First-principles data

When CsBiMoSe5 [P1] is calculated with r²SCAN, the unit cell volume (80 atoms) is 2580 Å³.

We ran r²SCAN on Au1 La1 Sr1 Zn1 [#99] and found that its unit cell volume is 111.0 Å³ and its number of atoms in the cell is 4.

When Y2LuScO6 [P-6m2] is calculated with PBEsol, the unit-cell volume (10 atoms) is 138.9 Å³ and the volume per atom is 13.89 Å³.

When Ni1 Sc2 Se5 [#164] is calculated with r²SCAN+rVV10, the volume of the conventional unit cell (8 atoms) is 179.0 Å³.

We ran r²SCAN on CaTeF6 [Fm-3m] and found that its cell volume V is 649.0 Å³ and its number of atoms in the cell is 32.

When Al4 As2 P1 Sb1 [#82] is calculated with PBEsol, the unit cell volume is 378.1 Å³ and the number of formula units Z is 2.

We ran r²SCAN on Ag2 Ge1 Hg1 Se2 Te2 [#42] and found that its volume of the unit cell (32 atoms) is 941.8 Å³.

When Al1 Ga1 In2 S6 [#8] is calculated with r²SCAN, the volume of the conventional unit cell is 423.7 Å³ and the number of formula units Z is 2.

When Mo1 N2 Zr1 [#164] is calculated with PBE, the conventional cell volume is 44.45 Å³, the number of atoms in the cell is 4 and the volume per atom is 11.11 Å³.

When Pb1 Sr4 Te5 [#166] is calculated with r²SCAN+rVV10, the conventional cell volume (hexagonal axes, Z = 3) is 1096 Å³.

We ran r²SCAN on Ga2 Ta1 [#139] and found that its unit-cell volume (Z = 2) is 96.84 Å³ and its volume per atom is 16.14 Å³.

When CuCdGaSe3 [Cm] is calculated with r²SCAN, the cell volume (12 atoms) is 288.0 Å³ and the volume per atom is 24.00 Å³.

When full-Heusler Co2FeAl is calculated with r²SCAN, the conventional cell volume (16 atoms) is 181.1 Å³.

When HfS2 [Fm-3m] is calculated with PBE, the volume of the conventional unit cell is 240.9 Å³ and the number of formula units Z is 4.

When Si1 Sn1 [#216] is calculated with r²SCAN, the unit cell volume is 217.9 Å³, the number of formula units Z is 4 and the volume per atom is 27.24 Å³.

When Ce1 La5 P6 [#12] is calculated with r²SCAN+rVV10, the conventional cell volume (Z = 2) is 654.7 Å³ and the volume per atom is 27.28 Å³.